Simulation summary

Task: estimate the GGA-PBE result for MgZn3Te4 (I-42m).
Answer: formation enthalpy -0.6 eV per atom

Task: estimate the TPSS result for zinc-blende AlP (F-43m) (-1.5% biaxial strain in the (001) plane).
Answer: directional harmonic mean hole mass ⟨1/m_h*⟩⁻¹ 0.366 mₑ, energy difference ΔE with respect to the unstrained lattice 3.952 meV/atom and mean biaxial stress (tension positive) -2.016 GPa